{"compound": "Mn5Si3-type pentatitanium trisilicide", "system": "Ba as a dilute alloying solute", "method": "DFT-r2SCAN", "remark": "it replaces Ti", "E_sol at the solubility limit [eV]": 4.39, "ΔV [Å³ per solute atom]": 16.8}
{"compound": "C14 Laves phase Fe2Ti", "space_group": "P63/mmc, no. 194", "system": "Si as a dilute alloying solute", "method": "DFT-r2SCAN", "remark": "it replaces Fe", "E_sol at the solubility limit [eV]": 0.25, "ΔV [Å³ per solute atom]": -1.8}
{"compound": "Ti2AlC MAX phase", "space_group": "P63/mmc", "system": "dilute As solute", "method": "DFT-r2SCAN", "remark": "it replaces Al", "E_sol at the solubility limit [eV]": 0.40, "ΔV [Å³ per solute atom]": -4.3}
{"compound": "hexagonal Mn6HfGe6", "space_group": "P6/mmm, no. 191", "system": "Zn as a dilute alloying solute", "method": "DFT-r2SCAN", "remark": "it replaces Ge", "E_sol at the solubility limit [eV]": 0.53, "ΔV [Å³ per solute atom]": 1.0}
{"compound": "hexagonal Al3V12C8", "space_group": "P63/mcm, no. 193", "system": "Si as a dilute alloying solute", "method": "DFT-r2SCAN", "remark": "it replaces Al", "E_sol at the solubility limit [eV]": 0.19, "ΔV [Å³ per solute atom]": -2.8}
{"compound": "tetragonal Zn3IrCa", "space_group": "P4/nmm, no. 129", "system": "Mg as a dilute alloying solute", "method": "DFT-r2SCAN", "remark": "it replaces Zn", "E_sol at the solubility limit [eV]": 0.45, "ΔV [Å³ per solute atom]": 3.7}
{"compound": "tetragonal Co2EuAs2", "space_group": "I4/mmm, no. 139", "system": "Cr as a dilute alloying solute", "method": "DFT-r2SCAN", "remark": "it replaces Co", "E_sol at the solubility limit [eV]": 0.38, "ΔV [Å³ per solute atom]": 4.7, "magnetic moment of the solute atom [Bohr magnetons]": -2.9}
{"compound": "L21 GaPd2Sc", "system": "Al as a dilute alloying solute", "method": "DFT-r2SCAN", "remark": "it replaces Ga", "E_sol at the solubility limit [eV]": -0.01, "ΔV [Å³ per solute atom]": 0.3}
{"compound": "ScAg2Al", "space_group": "Fm-3m", "system": "dilute Ba solute", "method": "DFT-r2SCAN", "remark": "it replaces Sc", "E_sol at the solubility limit [eV]": 2.40, "ΔV [Å³ per solute atom]": 26.2}
{"compound": "α-Sn4Ir", "system": "Al as a dilute alloying solute", "method": "DFT-r2SCAN", "remark": "it replaces Sn", "E_sol at the solubility limit [eV]": 0.80, "ΔV [Å³ per solute atom]": -5.9}
{"compound": "cubic RuZrBa2O6", "space_group": "Fm-3m, no. 225", "system": "dilute substitutional nitrogen on the oxygen site (N_O)", "method": "DFT-r2SCAN", "E_sol at the solubility limit [eV]": 1.48, "ΔV [Å³ per solute atom]": 1.8, "magnetic moment of the solute atom [Bohr magnetons]": 0.4}
{"compound": "cubic niobium monocarbide", "system": "dilute substitutional calcium on the niobium site (Ca_Nb)", "method": "DFT-r2SCAN", "E_sol at the solubility limit [eV]": 1.30, "ΔV [Å³ per solute atom]": 4.9}
{"compound": "tetragonal Al7Cu2Co", "space_group": "P4/mnc, no. 128", "system": "Sc as a dilute alloying solute", "method": "DFT-r2SCAN", "remark": "it replaces Al", "E_sol at the solubility limit [eV]": 1.19, "ΔV [Å³ per solute atom]": 7.0}
{"compound": "cubic perovskite SrNbO3", "space_group": "Pm-3m", "system": "dilute Si solute", "method": "DFT-r2SCAN", "remark": "it replaces Nb", "E_sol at the solubility limit [eV]": 2.65, "ΔV [Å³ per solute atom]": -13.7}
{"compound": "Ti6Sn2O", "space_group": "P-3m1", "system": "dilute Ag solute", "method": "DFT-r2SCAN", "remark": "it replaces Sn", "E_sol at the solubility limit [eV]": 0.46, "ΔV [Å³ per solute atom]": -3.3}
{"compound": "epsilon1-copper germanide", "system": "Ta as a dilute alloying solute", "method": "DFT-r2SCAN", "remark": "it replaces Cu", "E_sol at the solubility limit [eV]": 1.45, "ΔV [Å³ per solute atom]": 9.0}
{"compound": "cubic Laves phase lanthanum dialuminide", "system": "Mo as a dilute alloying solute", "method": "DFT-r2SCAN", "remark": "it replaces Al", "E_sol at the solubility limit [eV]": 0.85, "ΔV [Å³ per solute atom]": -4.4}
{"compound": "cubic Al7Cu16Tm6", "space_group": "Fm-3m, no. 225", "system": "Pd as a dilute alloying solute", "method": "DFT-r2SCAN", "remark": "it replaces Cu", "E_sol at the solubility limit [eV]": 0.08, "ΔV [Å³ per solute atom]": 2.5}
{"compound": "A15 triniobium aluminide", "space_group": "Pm-3n, no. 223", "system": "Ba as a dilute alloying solute", "method": "DFT-r2SCAN", "remark": "it replaces Al", "E_sol at the solubility limit [eV]": 3.19, "ΔV [Å³ per solute atom]": 12.8}
{"compound": "full-Heusler AlFeCo2", "system": "Hf as a dilute alloying solute", "method": "DFT-r2SCAN", "remark": "it replaces Fe", "E_sol at the solubility limit [eV]": 0.72, "ΔV [Å³ per solute atom]": 9.4, "magnetic moment of the solute atom [Bohr magnetons]": -0.2}
{"compound": "tetragonal CuNb4Si", "space_group": "P4/mcc, no. 124", "system": "As as a dilute alloying solute", "method": "DFT-r2SCAN", "remark": "it replaces Cu", "E_sol at the solubility limit [eV]": -0.66, "ΔV [Å³ per solute atom]": 2.6}
{"compound": "cubic VTi3N4", "space_group": "Pm-3m, no. 221", "system": "Pt as a dilute alloying solute", "method": "DFT-r2SCAN", "remark": "it replaces N", "E_sol at the solubility limit [eV]": 5.06, "ΔV [Å³ per solute atom]": 15.0}
{"compound": "PrAs", "space_group": "Fm-3m", "system": "dilute Mn solute", "method": "r2SCAN+rVV10", "remark": "it replaces Pr; 4f moments left out", "E_sol at the solubility limit [eV]": 1.69, "ΔV [Å³ per solute atom]": -11.7, "magnetic moment of the solute atom [Bohr magnetons]": 4.5}